cesium hexafluoroaurate (CsAuF6) (No. 148) / HSE06 / calculated electronic band gap 4.56 eV
Ba3Ge3I2 (No. 12) / r2SCAN+rVV10 / volume 36.2 Å3/atom
rock-salt PbSe (Fm-3m), +2.25% biaxial strain in the (001) plane / LDA (remark: doubtful: the gap is so narrow that the bands may be inverted) / hole effective mass m_h* harmonically averaged over directions 0.109 m0; vs measured: unstrained PbSe (Fm-3m): hole mass 0.34 m_e (weighted average)
half-Heusler HfPtGe, under biaxial strain of -1% in the (110) plane / HSE06@PBE / calculated min. direct gap 2.002 eV
NaReP2 (No. 194) / HSE06 with spin-orbit coupling / calculated electronic band gap 1.25 eV
iron distannide (FeSn2) (No. 123) / PBE / calculated electronic band gap 0.00 eV
NbBeB (I41md) / r²SCAN / ρ(300 K) 10.8 uOhm cm
D022 TiAl3 (I4/mmm), +1% uniaxial strain along [110] / PBE / DOS within ~0.2 eV of E_F 0.461 states/eV per atom / average electron speed at the Fermi level 4.444 10⁵ m/s / total energy per atom referenced to zero strain 1.053 meV atom⁻¹ / σ (uniaxial, tension positive) 2.455 GPa
Rb2NaFeF6 (No. 225) / BLYP / lowest optical phonon frequency at Γ (imaginary shown as negative) 49.33 cm-1
CoFe3O6 (P-1) / r2SCAN+U / saturation magnetisation μ_0M_s 0.11 T / FM stabilisation energy against the most favourable competing order -266.2 meV per magnetic atom
10^17 cm⁻³ As-doped ZnTe from growth at 1000 °C and anion share 0.95 / r2SCAN (remark: in holes, at the solubility limit) / log10 of the doping limit in cm⁻³ 19.52
cubic antiperovskite K3OI, under 4 GPa / PBEsol+D3(BJ) / electron effective mass 0.32 m0
NaCd2 (No. 227) / r²SCAN / theoretical density 5.66 g/cc / density of states at the Fermi level 0.33 per eV per atom
LiLa2SbO6 (No. 14) / HSE06 / calculated minimum direct band gap 6.35 eV / theoretical density 6.47 g/cc / signed distance to the hull of all other phases (positive above) -4 meV atom⁻¹
RbAcTiO4 (No. 129) / r²SCAN / r2SCAN-calculated ε_inf 4.13
Zr2VCN2 (No. 156) / PBE / DOS within ~0.2 eV of E_F 0.406 states/eV per atom
MgCd2Zn3Se6 (P31m) / HSE06@PBE / calculated min. direct gap 2.183 eV
NaSnP (No. 186) / r2SCAN, of the electrons alone, at long wavelengths / refr. index 2.980 / birefringence Δn 0.701
Pt4PbP (P4/nmm) / r²SCAN / heat of formation -0.30 eV atom⁻¹
LaPd2Si2 (No. 139) / r²SCAN / net magnetization 0.00 μB per atom
PbGa2SiS6 (P1) / HSE06 / calculated minimum direct band gap 3.74 eV
In2AlAsTe3 (No. 25) / HSE06 / calculated minimum direct band gap 0.67 eV / theoretical density 5.20 g/cc / signed distance to the hull of all other phases (positive above) 37 meV atom⁻¹
Os4Pd2P3 (No. 139) / r²SCAN / heat of formation -0.16 eV atom⁻¹
K2ReF6 (Fm-3m) / PBE / heat of formation -2.47 eV atom⁻¹
Tl2CdF4 (Pbam) / r²SCAN / theoretical density 7.58 g/cc / signed distance to the hull of all other phases (positive above) 19 meV atom⁻¹ / crystal binding energy relative to isolated atoms 3.38 eV atom⁻¹
Ca4SbAsO (I4mm) / HSE06 / calculated electronic band gap 1.82 eV
CuNiF6 (No. 2) / r2SCAN+U / net magnetization 0.12 μB per atom
manganese diboride (MnB2) (No. 191), neutral interstitial nitrogen, 24 atoms per supercell / PBEsol / maximum displacement of a host atom from its unrelaxed position 0.254 Å
Ta3TiC4 (No. 221) / PET-OMAD-S (machine-learned potential) / Voigt–Reuss–Hill shear modulus 165.3 GPa / VRH Young's modulus 416.9 GPa / highest zone-center phonon frequency of the computed cell 652.7 cm-1 / E_mix (ref. TaC and TiC, both Fm-3m) -51.94 meV atom⁻¹ / Poisson's ratio (Hill) 0.261 / longitudinal sound velocity v_l (polycrystalline) 6.420 km s⁻¹
MgNiSi2 (No. 63) / PBEsol / theoretical density 4.18 g/cc / density of states at the Fermi level 0.30 per eV per atom
zirconium carbosulfide MAX phase (No. 194) / PBEsol / DOS within ~0.4 eV of E_F 0.219 states/eV per atom
2H-LiNbS2 (P63/mmc), -0.5% uniaxial strain along [0001] / PBEsol / average Poisson strain 0.089 %